* Al2 N1 P1 (R3m): DFT (r2SCAN) cell volume (hexagonal axes, 12 atoms) 179.7 Å³
* zinc-blende InSb (F4̄3m): DFT (PBE) cell volume 289.7 Å³, number of atoms in the cell 8